Computed values

## monoclinic NaSr2LaS4 (P2/m)
PBEsol+D3 results
unit cell volume: 202.0 Å³
number of atoms in the cell: 8
volume per atom: 25.25 Å³

## LiFeSn2O6 (R3)
r2SCAN meta-GGA results
remark: not the ground state
unit-cell volume (hexagonal axes, 30 atoms): 334.5 Å³

## tetragonal Al2AsP (P-4m2)
r2SCAN meta-GGA results
volume of the unit cell: 86.91 Å³
number of formula units Z: 1

## triclinic C30H30O4 (P-1)
r2SCAN+rVV10 results
unit cell volume: 553.0 Å³
number of formula units Z: 1